Within PBEsol+D3(BJ), rock-salt potassium fluoride is found to have a unit-cell volume (8 atoms) of 142.7 Å³.